With HSE, we obtain for Cu3PS4 (Pmn21) a volume of the conventional unit cell of 281.6 Å³, a number of atoms in the cell of 16 and a volume per atom of 17.60 Å³.

With GGA-PBEsol, we obtain for Hf2CoIn (P4/mmm) a volume of the conventional unit cell of 72.20 Å³ and a number of formula units Z of 1.

Calculations on cubic Si5Ge3 (P-43m) with PET-MAD-S 1.6 (machine-learned potential) yield a volume of the conventional unit cell of 168.6 Å³, a number of formula units Z of 1 and a volume per atom of 21.08 Å³.

With r2SCAN+rVV10, we obtain for trigonal cesium lead dysprosium iodide (CsPbDyI6) (P312) a volume of the conventional unit cell of 448.7 Å³, a number of atoms in the cell of 9 and a volume per atom of 49.86 Å³.

With PET-OMat-S+D3(BJ) (machine-learned potential), we obtain for orthorhombic ruthenium nickel germanide (RuNiGe2) (Pmn2_1) a volume of the conventional unit cell of 112.1 Å³ and a number of formula units Z of 2.

With LDA+U, we obtain for tetragonal ordered Mg0.5Cd0.5S (I-42d) a volume of the conventional unit cell of 365.0 Å³ and a number of atoms in the cell of 16.

With r2SCAN+rVV10, we obtain for hexagonal intermetallic Zr2ZnAl3 (P6_3/mmc) a volume of the conventional unit cell (12 atoms) of 206.3 Å³.

With LDA, we obtain for hexagonal scandium ruthenium germanide (ScRuGe) (P-62m) a volume of the conventional unit cell (9 atoms) of 138.8 Å³.

Calculations on SrV2O6 (Fm-3m) with GGA-PBE yield a volume of the conventional unit cell (Z = 4) of 426.7 Å³.

Calculations on monoclinic intermetallic Ag4Cu3Ni2 (C2/m) with r²SCAN yield a volume of the conventional unit cell (Z = 2) of 248.6 Å³ and a volume per atom of 13.81 Å³.

Calculations on cubic rubidium sulphide with PET-MAD-S 1.6 (machine-learned potential) yield a volume of the conventional unit cell (12 atoms) of 466.5 Å³ and a volume per atom of 38.88 Å³.

With GGA-PBEsol, we obtain for TaNbSiC3 (P3m1) a volume of the conventional unit cell of 76.17 Å³ and a number of atoms in the cell of 6.

With r2SCAN+rVV10, we obtain for hexagonal barium silver silicide (BaAgSi) (P-6m2) a volume of the conventional unit cell (3 atoms) of 82.80 Å³.

Calculations on columbite-(Mn) (manganese niobate) with B3LYP yield a volume of the conventional unit cell of 434.9 Å³, a number of formula units Z of 4 and a volume per atom of 12.08 Å³.

With SevenNet-l3i5 (machine-learned potential), we obtain for trigonal calcium magnesium copper arsenide (Ca3Mg2Cu2As4) (P-3m1) a volume of the conventional unit cell (Z = 1) of 237.3 Å³.

Calculations on β-brass (CuZn) (Pm-3m) with rev-vdW-DF2 yield a volume of the conventional unit cell of 25.50 Å³ and a number of atoms in the cell of 2.

With r2SCANh, we obtain for TcIn7Ga24P32 (P-43m) a volume of the conventional unit cell of 1359 Å³ and a number of atoms in the cell of 64.

Calculations on Sn3Sb5 (R-3m) with r²SCAN yield a volume of the conventional unit cell (hexagonal axes, Z = 6) of 1438 Å³ and a volume per atom of 29.96 Å³.

Calculations on monoclinic cobalt chromium iodide (CoCrI6) (C2/c) with r2SCAN+U+rVV10 yield a volume of the conventional unit cell (32 atoms) of 1071 Å³.

With MACE-MPA-0 (machine-learned potential), we obtain for InBN2 (P3m1) a volume of the conventional unit cell of 42.49 Å³ and a number of formula units Z of 1.

With MS1, we obtain for trigonal barium tin tungsten oxide (BaSnWO6) (P312) a volume of the conventional unit cell of 144.0 Å³ and a number of atoms in the cell of 9.

With r²SCAN, we obtain for orthorhombic ThCsBrCl4 (Pnma) a volume of the conventional unit cell (Z = 4) of 1076 Å³.

Calculations on Li9BiSb2 (Immm) with SevenNet-l3i5 (machine-learned potential) yield a volume of the conventional unit cell (24 atoms) of 433.3 Å³.

With MACE-MPA-0 (machine-learned potential), we obtain for orthorhombic barium zirconium germanide (BaZrGe2) (Pmn2_1) a volume of the conventional unit cell (Z = 2) of 198.4 Å³ and a volume per atom of 24.80 Å³.